DFT results

PBE gives Sr₂Ir [Fm3̄m, cubic] a unit cell volume of 383.6 Å³, a number of formula units Z of 4 and a volume per atom of 31.97 Å³. r2SCAN+rVV10 gives Sc₄Sn₃ [I4̄3d, cubic] a unit cell volume (Z = 4) of 662.2 Å³ and a volume per atom of 23.65 Å³. r2SCAN predicts that MnAl5 [P-62m] has a unit cell volume of 89.04 Å³, a number of formula units Z of 1 and a volume per atom of 14.84 Å³. r2SCAN gives La3PdSn3 [C2/m] a unit cell volume of 813.7 Å³ and a number of atoms in the cell of 28.